Computed values

- Ga8SSe3Te4 (space group #1), Si_Ga (site 3 of 8), 1 in every 16 substituted: HSE06+D3(BJ) (remark: doubtful: a missing or small moment may come from starting with too little spin, or none) calculated widest gap in the density of states around EF 0.467 eV, calculated energy gap between occupied and unoccupied states 0.000 eV, net magnetic moment of the simulation cell (spin only) 0.000 μ_B, maximum site-projected spin moment 0.002 μ_B